Simulation summary

At the PET-OMat-S (machine-learned potential) level, SrMg₂InGe [I4mm] shows a mean atomic volume of 26.1 Å³ per atom.
At the r²SCAN+D3(BJ) level, a sheet of SiTe [C2] (3 layers) shows a calculated direct band gap of 0.846 eV.
According to r²SCAN+rVV10, Rb₂KTlBr₆ [P2₁/c] has a K NQCC (absolute value) of 0.825 MHz, a highest ν_NQR(K) of 0.426 MHz, a Tl-site Vzz of 3.61 ×10²¹ V/m² and an EFG asymmetry parameter η at the Tl site of 0.30.
According to DFT (r2SCAN), Na₃Np₂PuS₆ [C2/m] has an energy above hull (E_hull) of 0.0 meV/atom, a cohesive energy Ec of 4.68 eV/atom and a calculated density of 5.66 g/cm^3.
At the DFT (r2SCAN) level, CaBeSbH [P3m1] shows a Be–H nearest-neighbor distance of 1.45 Å, a Ca–H nearest-neighbor distance of 2.40 Å and a Be–Sb nearest-neighbor distance of 2.47 Å.
According to r²SCAN shifted to the HSE06 gap, inverse spinel MgGa₂O₄ [Imma] has a n (E ∥ a, λ = 589 nm) of 1.84, a refractive index along the b axis at 589 nm of 1.85 and a refractive index n in the crystallographic c direction at λ = 589 nm of 1.85. Measurements on MgGa2O4 (spinel, Fd-3m) find a refractive index of 1.88 (single crystal, at 600 nm, ellipsometry) and a refractive index of 2 (single crystal, at 300 nm, ellipsometry).
According to DFT (r2SCAN), CaPd2Zn9 [P6/mmm] has an absorption cross section per particle volume (C_abs/V) for a small sphere immersed in water, 400 to 700 nm of 16 μm²/μm³ and an absorption cross section per particle volume (C_abs/V) for a small sphere immersed in water, 700 to 1350 nm of 2.9 μm²/μm³.
At the DFT (r2SCAN) level, Zr₃Ta [Cmcm] shows a density of states at the Fermi level with spin-orbit coupling of 0.85 per eV per atom and a cohesion energy calculated with SO coupling of 5.95 eV/atom.
At the DFT (r2SCAN) level, a silicon–fluorine defect pair (SiIn–FO) in bixbyite In₂O₃ [Ia3̄] shows a lowest energy found relative to the nearest-neighbour configuration for defects 3.83 Å apart in charge state +2 of 0.64 eV, a lowest energy found relative to the nearest-neighbour configuration for defects 4.03 Å apart in charge state +2 of 0.68 eV, a lowest energy found relative to the nearest-neighbour configuration for defects 4.28 Å apart in charge state +2 of 0.58 eV, a lowest energy found relative to the nearest-neighbour configuration for defects 4.3 Å apart in charge state +2 of 0.57 eV, a lowest energy found relative to the nearest-neighbour configuration for defects 4.31 Å apart in charge state +2 of 0.59 eV and a lowest energy found relative to the nearest-neighbour configuration for defects 4.34 Å apart in charge state +2 of 0.86 eV.
According to DFT (r2SCAN), AuZn₂ [Cmcm] has a spectral reflectance R(λ) at 450 nm of 64 %, a spectral reflectance R(λ) at 550 nm of 66 %, a spectral reflectance R(λ) at 633 nm of 69 % and a spectral reflectance R(λ) at 650 nm of 70 %.
At the r²SCAN+rVV10 with HSE06 band edges level, orthorhombic ScAlO₃ (100) on a cubic RuSi (100) substrate shows a hole barrier from ScAlO₃ into RuSi of -3.63 eV and an electron barrier from RuSi into ScAlO₃ of 2.21 eV.
At the r²SCAN with HSE06 band edges level, antisite sodium on the zinc sublattice (NaZn) in NaZnPO₄ [P2₁/c] (in the growth that favours it most) (remark: further charges may be stable) shows a defect formation energy E^f for a mid-gap Fermi level of 0.55 eV.